First-principles data

Q: What does PET-OMAD-S (machine-learned potential) give for PdPtS2 (Pmm2, #25)?
A: The volume of the conventional unit cell (Z = 2) is 146.7 Å³ and the volume per atom is 18.34 Å³.

Task: estimate the rigid-ion Morse (force field) result for MgZnO2 (Cm).
Answer: cell volume V 284.2 Å³ and number of formula units Z 6

Q: What does r2SCAN give for Fe4RhGa2 (R-3m, #166)?
A: The unit-cell volume (hexagonal axes) is 265.7 Å³, the number of formula units Z is 3 and the volume per atom is 12.65 Å³.

Q: What does PBEsol give for Al2Ga4SbPAs4 (Cm)?
A: The cell volume (Z = 2) is 557.3 Å³ and the volume per atom is 23.22 Å³.

Q: What does PBE give for BaZnPF (P4/nmm, #129)?
A: The unit cell volume (Z = 2) is 165.6 Å³ and the volume per atom is 20.70 Å³.

Q: What does r2SCAN+rVV10 give for Lu3Au3Sb4 (I-43d, #220)?
A: The unit-cell volume (40 atoms) is 925.2 Å³.

Q: What does PET-OMAD-S (machine-learned potential) give for CuPt-ordered InGaP2 (R3m)?
A: The conventional cell volume (hexagonal axes) is 273.0 Å³ and the number of atoms in the cell is 12.

Q: What does PET-OMAD-S+D3(BJ) (machine-learned potential) give for BeZnGe2P2As2 (P1, #1)?
A: The unit cell volume is 152.2 Å³ and the number of atoms in the cell is 8.

Task: estimate the r2SCAN result for RbScGaF7 (Amm2, #38).
Answer: volume of the unit cell (Z = 2) 269.4 Å³ and volume per atom 13.47 Å³

Task: estimate the PBE+D3(BJ) result for In2SeS (R3m, #160).
Answer: cell volume V (hexagonal axes) 330.0 Å³ and number of formula units Z 3

Task: estimate the vdW-DF-cx result for NbTiSi2 (Cmmm, #65).
Answer: cell volume (8 atoms) 121.4 Å³

Q: What does LDA give for Sn5GeSi3C (Cm, #8)?
A: The unit cell volume is 487.4 Å³, the number of atoms in the cell is 20 and the volume per atom is 24.37 Å³.

Task: estimate the r2SCAN result for AlSi (F-43m, #216).
Answer: volume of the conventional unit cell (8 atoms) 186.9 Å³

Q: What does MACE-MPA-0 (machine-learned potential) give for BaCdC2O6 (R-3m, #166)?
A: The volume of the unit cell (hexagonal axes, Z = 3) is 433.0 Å³.

Task: estimate the r2SCAN result for ZrGa2 (Cmmm).
Answer: volume of the conventional unit cell (12 atoms) 212.5 Å³ and volume per atom 17.71 Å³

Q: What does r2SCAN+D4 give for CaF2 (Fm-3m, #225)?
A: The unit cell volume (12 atoms) is 160.0 Å³.

Q: What does LDA give for Al4N2PSb (Pm)?
A: The cell volume V (Z = 1) is 125.8 Å³ and the volume per atom is 15.73 Å³.

Task: estimate the PBEsol result for NiAgRh5 (R3m).
Answer: volume of the conventional unit cell (hexagonal axes, 21 atoms) 284.1 Å³

Q: What does r2SCAN+rVV10 give for C15H12O7 (P-1, #2)?
A: The unit cell volume is 636.5 Å³ and the number of atoms in the cell is 68.

Task: estimate the PBE result for Ti2Sb (I4/mmm, #139).
Answer: conventional cell volume (12 atoms) 228.1 Å³

Task: estimate the PBE result for zinc-blende ScN.
Answer: unit cell volume 117.3 Å³ and number of atoms in the cell 8

Task: estimate the HSE12 result for BeZnSn2As4 (I-4).
Answer: conventional cell volume (16 atoms) 378.0 Å³

Task: estimate the r2SCAN+rVV10 result for Sr6Si2NF (Fm-3m, #225).
Answer: cell volume 1048 Å³, number of formula units Z 4 and volume per atom 26.20 Å³

Task: estimate the PBE result for Cs2CuBiCl6 (P4/mmm, #123).
Answer: conventional cell volume 314.6 Å³ and number of formula units Z 1

Task: estimate the PBEsol result for W6PtPd (P4/mmm, #123).
Answer: cell volume 123.1 Å³ and number of formula units Z 1

Q: What does MACE-MPA-0 (machine-learned potential) give for CoNi3 (R-3m, #166)?
A: The conventional cell volume (hexagonal axes) is 131.5 Å³, the number of formula units Z is 3 and the volume per atom is 10.95 Å³.

Task: estimate the r2SCAN result for RhPt5 (P4/mmm, #123).
Answer: cell volume 90.48 Å³ and number of formula units Z 1

Task: estimate the LDA result for Cu2SbCl (P3m1, #156).
Answer: unit cell volume (Z = 3) 250.7 Å³ and volume per atom 20.89 Å³

Q: What does HSE06 give for LaPt (Cmcm, #63)?
A: The conventional cell volume is 202.8 Å³, the number of atoms in the cell is 8 and the volume per atom is 25.35 Å³.

Q: What does SevenNet-l3i5 (machine-learned potential) give for Ca2Au3Ga (R-3m, #166)?
A: The unit cell volume (hexagonal axes) is 384.3 Å³ and the number of atoms in the cell is 18.

Task: estimate the PBEsol result for Sc3TaCo4 (P4/mmm, #123).
Answer: cell volume V 115.9 Å³ and number of formula units Z 1

Task: estimate the rev-vdW-DF2 result for GeBi2Ga2Te7 (P3m1, #156).
Answer: unit cell volume 359.3 Å³ and number of formula units Z 1